Calculated properties

compound & symmetry & functional & unit cell volume [Å³] & number of atoms in the cell \\
\hline
LaIn$_2$ & P6/mmm, No. 191 & SCAN+rVV10 & 83.51 & 3 \\